Simulation summary

monoclinic Ag1 La1 Sn1 Te3 (P2_1/m), positive charge carriers (holes) | HSE06 + spin-orbit coupling | Seebeck coefficient at room temperature and a carrier concentration of 1e+18 cm⁻³: 386 uV/K | Seebeck coefficient at room temperature and a carrier concentration of 1e+19 cm⁻³: 194 uV/K | Seebeck coefficient at room temperature and a carrier concentration of 1e+20 cm⁻³: 62 uV/K